{"compound": "Rb2Li2TeSe", "space_group": "Imma", "method": "PET-OMat-S (machine-learned potential)", "unit-cell volume [Å³]": 727.1, "number of formula units Z": 4, "volume per atom [Å³]": 30.30}
{"compound": "intermetallic PtCo2Cu2Al5", "space_group": "C2/m", "method": "r2SCAN", "cell volume V [Å³]": 269.6, "number of atoms in the cell": 20}
{"compound": "D019 MoIr3", "method": "LDA", "cell volume [Å³]": 111.8, "number of atoms in the cell": 8}
{"compound": "HgCdSe2 (mercury cadmium selenide)", "space_group": "P3m1", "method": "PBE+D3", "volume of the conventional unit cell [Å³]": 114.1, "number of formula units Z": 1}